Calculated properties

GaMgPd6 (Cmmm) was studied in r2SCAN, where its C11 equals 182 GPa, its C12 equals 140 GPa, its C13 equals 151 GPa, its C22 equals 186 GPa, its C23 equals 126 GPa and its C33 equals 196 GPa.